Calculated properties

Formula, Symmetry, Functional, Result
monoclinic InSbS, #8, HSE06 + spin-orbit coupling, "undoped conductivity over relaxation time (best conducting, 600 K) 5e-05 ×10¹⁸ per Ω m s; undoped conductivity over relaxation time (best conducting, 900 K) 0.0048 ×10¹⁸ per Ω m s; undoped conductivity over relaxation time (second, 600 K) 4.5e-05 ×10¹⁸ per Ω m s; undoped conductivity over relaxation time (second, 900 K) 0.0042 ×10¹⁸ per Ω m s; undoped conductivity over relaxation time (third, 600 K) 2.7e-05 ×10¹⁸ per Ω m s; undoped conductivity over relaxation time (third, 900 K) 0.0027 ×10¹⁸ per Ω m s"
γ-indium(III) selenide, -, r²SCAN + spin-orbit coupling, "undoped conductivity over relaxation time (a, 900 K) 0.00076 ×10¹⁸ per Ω m s"